Crystal & Space group & System & Functional & Remark & Result \\
\hline
F8 K2 P1 & No. 12 & - & r²SCAN & - & mean K Bader volume 19.4 Å^3; mean P Bader volume 2.1 Å^3; mean F Bader volume 15.7 Å^3 \\
Ag1 Co1 S2 & No. 166 & - & r²SCAN & - & convex hull distance ΔE$_{hull}$ 0.0 meV/atom; E$_{coh}$ 3.78 eV atom⁻¹; ρ$_{calc}$ 5.59 g/cc \\
yttrium oxyfluoride (YOF) & No. 62 & - & r²SCAN & - & rms displacement of Y along the a axis at 298 K 0.064 angstrom; rms vibrational amplitude of Y in the b direction at 298 K 0.063 angstrom; Y c-axis RMS displacement at 298 K 0.064 angstrom; rms displacement of O along the a axis at 298 K 0.081 angstrom; rms vibrational amplitude of O in the b direction at 298 K 0.071 angstrom; O c-axis RMS displacement at 298 K 0.067 angstrom \\
film of NbPd$_3$(001) on TiO$_2$(112) [I4$_1$/amd] & - & - & r2SCAN+rVV10 with HSE06 band edges & this method failed a lab check: a barrier's change between two metals on one substrate & Schottky barrier Φ$_n$ 0.339 eV; Schottky barrier Φ$_p$ 3.25 eV \\
Au2 Ga2 Sn1 & No. 194 & - & r²SCAN & - & imaginary part of the dielectric constant due to interband transitions at 3 eV 10; imaginary part of the dielectric constant due to interband transitions at 5 eV 4.4 \\
Rb2 Sc1 Te4 Y1 & No. 10 & Mg atom occupying an Y lattice site, in the growth that favours it most & r2SCAN+rVV10 with HSE06 band edges & further charges may be stable & defect formation enthalpy with the Fermi energy at midgap 0.17 eV \\
Mg1 Pt4 Ti2 Zn1 & No. 166 & - & r²SCAN & - & mean Mg Bader volume 5.0 Å^3; mean Ti Bader volume 9.2 Å^3; mean Pt Bader volume 22.0 Å^3; mean Zn Bader volume 10.9 Å^3 \\
Fe1 Ir1 Pt6 & No. 139 & (100) slab, 9.6 Å film & HSE06 & doubtful & work function 5.43 eV \\
zinc orthostannate (Zn$_2$SnO$_4$) & No. 91 & - & r²SCAN & - & largest linear electro-optic coefficient 0.05 pm/V; maximum n³r 0.45 pm/V; largest n³r divided by the dielectric constant along the field 0.04 pm/V \\
Ge2 Na4 S5 & No. 2 & - & r²SCAN & - & calculated lowest direct bandgap 2.85 eV \\
C$_{16}$H$_{11}$NOS & No. 9 & - & r2SCAN+rVV10 & - & electron effective mass 6.80 m_e \\
Co$_{0.45}$Fe$_{0.36}$Y$_{0.19}$ amorphous alloy & - & - & r²SCAN & a learned potential made the glass & volumetric mass density 7.046 g/cc; formation energy per atom 0.032 eV atom⁻¹ \\